First-principles data

At the HSE06 level, Al2Pd3Zn in P4/mmm (keeping the Mg2Pd3Zn lattice) shows a density of states within about 0.2 eV of the Fermi energy of 0.348 states/eV per atom.
At the r2SCAN level, B2 RuAl in Pm-3m shows a density of states within about 0.2 eV of the Fermi energy of 0.761 states/eV per atom and an average vF of 5.813 10⁵ m/s.
At the MS-B86bl level, Y2Cr2C3 in C2/m (under biaxial strain of +1% in the (001) plane) shows a density of states within about 0.2 eV of the Fermi energy of 0.654 states/eV per atom, an E_strain of 2.184 meV/atom and a mean in-plane stress σ∥ (positive = tensile) of 2.514 GPa.
At the HSEsol level, Ca2ZnNi2 in Immm (under biaxial strain of +0.8% in the (100) plane) shows a density of states within about 0.2 eV of the Fermi energy of 0.373 states/eV per atom, an E_strain of 0.512 meV/atom and a mean in-plane stress σ∥ (positive = tensile) of 0.647 GPa.
At the TM level, a film, in (100) orientation, of Ti2MoAl3 (slab thickness of about 8 Å, indexed in the ordered cell, Al atoms nearest the surface replaced with Ge) shows a density of states within about 0.2 eV of the Fermi energy of 0.652 states/eV per atom.
According to HSE06+D3(BJ), Pd5SnSe2 in I4/mmm (under biaxial strain of +1.5% in the (001) plane) has a density of states within about 0.2 eV of the Fermi energy of 0.339 states/eV per atom, an E_strain of 3.537 meV/atom and a mean in-plane stress σ∥ (positive = tensile) of 2.053 GPa.
According to LDA, the InNiBi (110) surface in F-43m (6.7 Å thin film) has a density of states within about 0.2 eV of the Fermi energy of 0.648 states/eV per atom.
According to r2SCAN, the beta-W (311) surface (5.1 Å thin film) has a density of states within about 0.2 eV of the Fermi energy of 0.958 states/eV per atom.